crystal, space group, theory, total spin moment [μB per formula unit]
CaCu3Si4O12, #204, r²SCAN+rVV10, 3.0
NiSiP, P213, r²SCAN, 0.00
K3V2Cl7, #139, r²SCAN+U+rVV10, 0.00
BaReOs3Si4, Pm, r²SCAN, 0.00